First-principles data

Task: estimate the a learned potential, quasi-harmonic to first order, on a structure that the potential relaxed and DFT didn't result for monoclinic lithium manganese(III) oxide [C2/m].
Answer: orientationally averaged coefficient of linear thermal expansion α at 300 K from a machine-learned interatomic potential 21.9 10⁻⁶/K, Grüneisen parameter γ at 300 K (MLIP) 1.88 and thermal pressure coefficient αK_T at 300 K (MLIP) 6.51 MPa/K

Q: What does r2SCAN+rVV10 give for CsIrCl5 [P2/c]?
A: The degree of spin polarisation of a current flowing in the best direction is 0.0 %, the maximum altermagnetic spin splitting is 0.00 eV, the mean altermagnetic spin-splitting energy ⟨ΔE⟩ is 0.000 eV and the energy by which the lowest altermagnetic ordering is favored over its best non-AM competitor is -3.6 meV per magnetic atom.

Task: estimate the r²SCAN result for MgZn2-type YRe$_2$.
Answer: cell volume per atom 18.6 Å³/atom

Q: What does r²SCAN give for RuCu2Al [P-3m1] (remark: without LO-TO splitting)?
A: The highest phonon wavenumber at q = 0 (without LO–TO splitting) is 323 cm-1.

Task: estimate the r2SCAN+rVV10 result for EuHPO$_4$ [P2$_1$/m] (remark: the magnetic order is undecided).
Answer: net magnetization 1.00 μ_B/atom

Task: estimate the r2SCAN+rVV10 result for TlSbTeSe [P2$_1$/m].
Answer: mass per unit volume 7.19 g/cm³, signed distance to the hull of all other phases (positive above) 18 meV atom⁻¹ and cohesive energy (E$_{coh}$) 2.89 eV/atom

Task: estimate the HSE06 result for SbO(OH) [P21].
Answer: calculated band gap 4.20 eV

Task: estimate the r²SCAN result for CaNiAsH$_2$ [P$\bar{6}$m2].
Answer: ρ(300 K) 18.4 uOhm cm

Q: What does DD-r2SCANH give for Li$_3$BeO(PO$_4$) [P2$_1$]?
A: The calculated band gap is 9.92 eV.

Q: What does r²SCAN give for Pb$_2$TiSnO$_6$ [I4mm]?
A: The cell volume per atom is 13.0 Å³/atom.

Q: What does HSE06 give for LuZnF$_5$ [I$\bar{4}$m2]?
A: The formation energy per atom is -3.44 eV/atom.

Task: estimate the r2SCAN+D3(BJ) result for ordered In$_{0.6}$Al$_{0.4}$As$_{0.8}$Sb$_{0.2}$ [P1].
Answer: directionally averaged hole effective mass (harmonic mean) 0.133 m0